DFT results

At the r2SCAN+rVV10 level, C12H18Cl4N2OZn (P-1) shows an E(VB) − E(VB−1) of 0.04 eV.

At the DFT (r2SCAN) level, AgZn3InS5 (P1) shows a highest linear electro-optical (Pockels) coefficient of 2.61 pm/V, a (n³r)_max of 36.8 pm/V and a largest n³r divided by the dielectric constant along the field of 4.03 pm/V.

At the DFT-PBEsol level, LaAuS2 (Pmma) shows a Hill shear modulus of 24.21 GPa, a VRH Young's modulus of 63.02 GPa, a polycrystalline Poisson's ratio ν (Hill average) of 0.302, a longitudinal wave speed cL in a polycrystal of 3.529 km/s, a polycrystalline shear wave velocity of 1.880 km/s and a θD^el of 216.1 K.

According to r2SCAN+rVV10 with HSE06 band edges, an antimony-for-selenium substitution in gamma-indium monoselenide (R3m) (site 3a at 0 0 0.28, in the growth that favours it most) has a defect formation energy at mid-gap of 0.93 eV.